Compound & Space group & Theory & Result \\
\hline
CoCr & No. 187 & r2SCAN & unit cell volume (2 atoms) 21.11 Å³ \\
HfSn3O8 & P2 & PBE & unit cell volume 148.8 Å³; number of formula units Z 1; volume per atom 12.40 Å³ \\
PdRb2H4 & No. 136 & r²SCAN+D3(BJ) & unit cell volume 285.3 Å³; number of formula units Z 2; volume per atom 20.38 Å³ \\
K2ErIO6 & R-3m & r2SCAN & unit cell volume (hexagonal axes, Z = 6) 921.6 Å³; volume per atom 15.36 Å³ \\
Rb3KCl4 & Pm-3m & PET-OMAD-S (machine-learned potential) & unit cell volume 272.0 Å³; number of atoms in the cell 8 \\
ordered MgSn0.5Si0.5As2 & No. 82 & PBEsol & unit cell volume 406.2 Å³; number of atoms in the cell 16 \\
TaNb2Mo3 & Cmmm & HSEsol & unit cell volume 194.1 Å³; number of atoms in the cell 12 \\
ZnCd2F6 & No. 71 & LDA & unit cell volume 212.1 Å³; number of formula units Z 2 \\
Al2La3 & No. 136 & r2SCAN & unit cell volume 602.0 Å³; number of formula units Z 4; volume per atom 30.10 Å³ \\
Cu6Ni4RuCo & No. 8 & PET-OMat-S (machine-learned potential) & unit cell volume 276.9 Å³; number of atoms in the cell 24 \\
CoMnTeO6 & P42nm & r²SCAN+U & unit cell volume (Z = 2) 187.4 Å³; volume per atom 10.41 Å³ \\
HfGaAlTl & F222 & r2SCAN & unit cell volume (Z = 4) 302.5 Å³; volume per atom 18.91 Å³ \\
CdPb3Te4 & No. 166 & PET-MAD-S 1.6 (machine-learned potential) & unit cell volume (hexagonal axes, 24 atoms) 798.4 Å³ \\
SnPbO2S & No. 38 & SevenNet-l3i5 (machine-learned potential) & unit cell volume (10 atoms) 174.3 Å³; volume per atom 17.43 Å³ \\
Sc5Sb4Se & No. 71 & MACE-MPA-0 (machine-learned potential) & unit cell volume (20 atoms) 492.6 Å³ \\
HfZr2Fe & Cmc21 & r2SCAN & unit cell volume (16 atoms) 314.2 Å³ \\
TaFe2Te4 & No. 111 & r2SCAN & unit cell volume 221.6 Å³; number of formula units Z 1; volume per atom 31.66 Å³ \\
AlLaTeSe & No. 6 & HSE06 & unit cell volume (Z = 3) 324.5 Å³ \\
ZnCdS2 & No. 115 & Stillinger-Weber (force field) & unit cell volume 177.2 Å³; number of formula units Z 2 \\
SnSi9 & No. 160 & PBE & unit cell volume (hexagonal axes) 653.7 Å³; number of formula units Z 3; volume per atom 21.79 Å³ \\
Hg7Se6Te & R3m & r2SCAN & unit cell volume (hexagonal axes, 42 atoms) 1281 Å³; volume per atom 30.51 Å³ \\
chalcopyrite ZnSiAs2 & - & r²SCAN+rVV10 & unit cell volume (Z = 4) 339.8 Å³; volume per atom 21.24 Å³ \\
UAg2Tl2S4 & No. 12 & r2SCAN & unit cell volume (18 atoms) 442.3 Å³ \\
La2Cr2CSi2 & I4/mmm & PBEsol & unit cell volume (Z = 2) 248.9 Å³ \\